Calculated properties

formula; symmetry; case; method; remark; result
HgPd4F12; I4/mmm; -; r2SCAN; -; net spin moment 0.00 μB per atom
PaOI2; R3m, rhombohedral; calculated at 600 K; r2SCAN+rVV10; -; "upper cut-off frequency enclosing 50% of the integrated spectral thermal conductivity κ(ω) 53 cm^-1; upper cut-off frequency enclosing 90% of the integrated spectral thermal conductivity κ(ω) 114 cm^-1"
ordered TbGe0.5Si0.5; Amm2, orthorhombic; wavelength: 633, thickness: 10; PBEsol, for the best-conducting or the mean polarisation; above a zero of ε1 at 1.29 eV that is too damped to count; energy of the first plasmon for the polarisation of highest conductivity or averaged over polarisations 14.72 eV
PtCoMo3N; P2_13, cubic; -; r2SCAN; -; "Mo 4d partial density of states at the Fermi level per eV per Mo atom 0.75; Co 3d partial density of states at the Fermi level per eV per Co atom 1.25; Pt 5d partial density of states at the Fermi level per eV per Pt atom 0.39; N 2p partial density of states at the Fermi level per eV per N atom 0.14"
AgNiPt2; P4/mmm, tetragonal; (110) surface plane, 7.7 Å thick; PBEsol; -; surface energy per unit area 2.01 J/m^2
ordered CdS0.1Se0.5Te0.4; P1, triclinic; As substitutional on Te (site 1 of 4), 1 out of 8; r2SCAN+D3(BJ)-ATM; doubtful: the moment doesn't fit the electron count, so bands are partly filled on this k-mesh; "total spin magnetic moment of the cell 0.556 μB; largest local spin magnetic moment μ_spin 0.161 μB"
UO2(H2AsO4)2·H2O; C2/c, monoclinic; -; r2SCAN+rVV10 shifted to the HSE06 gap; -; "long-wavelength refractive index 1.72; electronic dielectric constant 2.96; index of refraction n for 589 nm light 1.74; double refraction at long wavelengths 0.125; birefringence Δn at 589 nm 0.122; Abbe's number 49"
SiAsSe3; R-3, rhombohedral; calculated at 300 K; r2SCAN+rVV10; -; "lattice thermal conductivity along the a axis 2.5 W/(m·K); lattice thermal conductivity along [010] 2.5 W/(m·K); lattice thermal conductivity along [001] 0.39 W/(m·K)"
Pd2Ti; I4/mmm, tetragonal; -; r2SCAN; -; "linear strain along a (%) per 1% increase in volume 0.32; linear strain along c (%) per 1% increase in volume 0.36"
Cu4AgAu; F-43m; -; r2SCAN; -; "reflectivity (450 nm) 61 %; reflectivity (550 nm) 67 %; reflectivity (633 nm) 63 %; reflectivity (650 nm) 64 %"
FeVB4; P6/mmm, hexagonal; -; r2SCAN; -; net spin moment 0.00 μB per atom
V2Te3; P21/m; -; r2SCAN; -; "G 31.4 GPa; elastic modulus (E) 77.7 GPa; Poisson coefficient 0.24; mass per unit volume 6.41 g/cm3; bulk modulus −V(∂P/∂V) 48.7 GPa; A^U 0.21"
P4/nmm BiOI(001)/P4/nmm LaSF(001), fit 2; -; -; r2SCAN+rVV10; -; "separation work 0.220 J/m^2; minimum interfacial distance 3.64 Å; interface dipole Δ -0.183 eV"
V2PdO6; C2/c, monoclinic; -; r2SCAN; -; "electronic dielectric constant 6.13; ionic dielectric constant 4.14; optical refractive index 2.48; birefringence 0.386; normal-incidence reflectivity from ε_∞ 0.180; electronic polarizability volume 18.9 Å³ per formula unit"
ordered InAs0.5P0.5; P-4m2, tetragonal; C substitutional on P, at the allowed chemical potentials that minimize its formation energy; r2SCAN+rVV10 with HSE06 band edges; -; "defect formation energy of the 0 charge state for E_F at the valence band edge 2.97 eV; defect formation energy of the -1 charge state for E_F at the valence band edge 2.99 eV"
C12H12N2O4; Cc, monoclinic; -; r2SCAN+rVV10; -; "n-type DOS effective mass 17 m_e; effective density of states for electrons at T = 300 K 1.7e+21 cm^-3; splitting between the lowest and second-lowest conduction bands 0.00 eV; hole effective mass 15 m_e; valence-band density-of-states effective mass 8.8 m_e; valence-band effective DOS at 300 K 6.6e+20 cm^-3"